Formula; Symmetry; Case; Theory; E(compound) − E(competing-phase mixture) in PBEsol [meV per atom]
Ba2MgTe3; Pnma; compare: mixture; PBEsol against the same mixture relaxed again; -15